{"formula": "ordered Ge₀.₇₅Si₀.₂₅", "sg": "P3m1", "xc": "PBE+D3", "volume of the unit cell [Å³]": 90.80, "number of atoms in the cell": 4}
{"formula": "KHI2", "sg": "Pmmn", "xc": "r²SCANh", "conventional cell volume [Å³]": 334.4, "number of formula units Z": 2, "volume per atom [Å³]": 41.80}
{"formula": "Al₂In₃Ti₃", "sg": "P6̄2m", "xc": "r²SCAN+SOC", "unit-cell volume [Å³]": 147.8, "number of formula units Z": 1, "volume per atom [Å³]": 18.47}
{"formula": "CsCl-type YAs", "xc": "MS2", "cell volume V (2 atoms) [Å³]": 44.95}
{"formula": "Y4PdAu2Zn", "sg": "R-3m", "xc": "BEEF-vdW", "unit cell volume (hexagonal axes, Z = 3) [Å³]": 556.4}
{"formula": "Na₃CrSiO₇C", "sg": "P2₁/m", "xc": "r²SCAN+U", "unit cell volume (Z = 2) [Å³]": 297.2}
{"formula": "SnGe", "sg": "R-3m", "xc": "GGA-PBEsol", "unit cell volume (hexagonal axes, 12 atoms) [Å³]": 345.4}
{"formula": "AuAg2S2", "sg": "I4/mmm", "xc": "MACE-MPA-0 (machine-learned potential)", "volume of the conventional unit cell (Z = 2) [Å³]": 217.7, "volume per atom [Å³]": 21.77}
{"formula": "Al₈MoZr₃", "sg": "R3m", "xc": "r2SCAN meta-GGA", "cell volume V (hexagonal axes) [Å³]": 605.2, "number of atoms in the cell": 36}
{"formula": "Pb₄ZnSe₄Te", "sg": "I4mm", "xc": "GFN1-xTB (tight binding)", "volume of the conventional unit cell [Å³]": 527.8, "number of atoms in the cell": 20}
{"formula": "GaTe", "sg": "R3m", "xc": "r²SCAN+rVV10", "unit cell volume (hexagonal axes, Z = 6) [Å³]": 364.3}
{"formula": "AlB₂N₃", "sg": "Cm", "xc": "GGA-PBEsol", "volume of the unit cell [Å³]": 103.8, "number of atoms in the cell": 12, "volume per atom [Å³]": 8.651}